Calculations on monoclinic CH₅ClNO₃PZn [P2₁/c, No. 14] with r2SCAN+rVV10 yield a vibrational entropy at 50 K of 21 J/(mol K), a vibrational entropy at 100 K of 60 J/(mol K), a vibrational entropy at 200 K of 131 J/(mol K), a vibrational entropy at 298 K of 188 J/(mol K), a vibrational entropy at 600 K of 321 J/(mol K) and a vibrational entropy at 1000 K of 446 J/(mol K).

Calculations on orthorhombic Lu₂Cu₂O₅ [Pna2₁, No. 33] with r²SCAN yield a vibrational entropy at 50 K of 17.1 J/(mol K), a vibrational entropy at 100 K of 56.7 J/(mol K), a vibrational entropy at 200 K of 135.9 J/(mol K), a vibrational entropy at 298 K of 202.5 J/(mol K), a vibrational entropy at 600 K of 342.0 J/(mol K) and a vibrational entropy at 1000 K of 452.7 J/(mol K).

Calculations on tetragonal BaMnGe [P4/nmm, No. 129] with r²SCAN yield a vibrational entropy at 50 K of 17.1 J/(mol K), a vibrational entropy at 100 K of 48.6 J/(mol K), a vibrational entropy at 200 K of 93.3 J/(mol K), a vibrational entropy at 298 K of 121.5 J/(mol K), a vibrational entropy at 600 K of 173.1 J/(mol K) and a vibrational entropy at 1000 K of 210.9 J/(mol K).

With r2SCAN+rVV10, we obtain for orthorhombic Ba₂LaAlTe₅ [Cmc2₁, No. 36] a vibrational entropy at 50 K of 81.9 J/(mol K), a vibrational entropy at 100 K of 189.0 J/(mol K), a vibrational entropy at 200 K of 326.7 J/(mol K), a vibrational entropy at 298 K of 412.2 J/(mol K), a vibrational entropy at 600 K of 567.0 J/(mol K) and a vibrational entropy at 1000 K of 680.4 J/(mol K).